Calculated properties

CuAu (P-3m1) / DFT-PBEsol / in-plane ρ0 × λ (⊥ c): 7.291 10⁻¹⁶ Ω m² / out-of-plane (c-axis) ρλ product: 10.39 10⁻¹⁶ Ω m²
Pt₂GaSi (P4/mmm) / DFT-PBEsol / in-plane ρ0 × λ (⊥ c): 9.438 10⁻¹⁶ Ω m² / out-of-plane (c-axis) ρλ product: 11.56 10⁻¹⁶ Ω m²